First-principles data

DFT-r2SCAN predicts that the strontium chromium nitride Sr4CrN4 (Pnma) has an average partial charge on strontium by Bader partitioning of 1.43 e, an average partial charge on chromium by Bader partitioning of 1.10 e and an average partial charge on nitrogen by Bader partitioning of -1.71 e.
DFT-r2SCAN gives the lithium silver chloride Li3AgCl4 (Pmn2_1) an average partial charge on lithium by Bader partitioning of 0.90 e, an average partial charge on silver by Bader partitioning of 0.58 e and an average partial charge on chlorine by Bader partitioning of -0.82 e.